Calculated properties

Compound	Space group	Method	Result
PdF₂ (palladium fluoride)	#225	SCAN+rVV10	unit cell volume 144.2 Å³; number of atoms in the cell 12
HfSiO₄	#109	DFT (LDA)	unit cell volume (24 atoms) 237.9 Å³; volume per atom 9.914 Å³